Computed values

## L12 FeCu3 in No. 221
HSE12 results
remark: not the ground state
density of states within about 0.2 eV of the Fermi level: 0.699 states/eV per atom
spin polarisation near the Fermi level: -64.58 %
largest spin moment on one atom: 3.553 μB

## Ag3 O4 Sb1 in No. 31
HSE06 results
energy of formation: -0.53 eV per atom

## Ni1 O5 Se2 in No. 60
r2SCAN+U shifted to the HSE06 gap results
refractive index at 589 nm (along a): 2.06
refractive index at 589 nm (along b): 2.11
refractive index at 589 nm (along c): 2.01

## Cu3 Mg2 O6 Sb1 in No. 167
MACE-MPA-0+D3(BJ) (machine-learned potential) results
remark: without LO-TO splitting
top optical phonon: 685 cm⁻¹

## Ge3 Li1 Sr2 in No. 69
r2SCAN results
reflectance (450 nm): 40 %
reflectance (550 nm): 40 %
reflectance (633 nm): 39 %
reflectance (650 nm): 38 %

## θ-TaN in P-6m2
PBEsol results
lowest optical phonon at the zone centre (negative if imaginary): 532.5 cm⁻¹

## CrW3C2N2 in P3m1
r2SCAN+rVV10 results
volume: 9.7 Å³ per atom

## Li4HP5O15 in P-1
r2SCAN results
elastic constant (C11): 69.5 GPa
elastic constant (C12): 30.5 GPa
elastic constant (C13): 23.8 GPa
elastic constant (C22): 106 GPa
elastic constant (C23): 30.0 GPa
elastic constant (C33): 202 GPa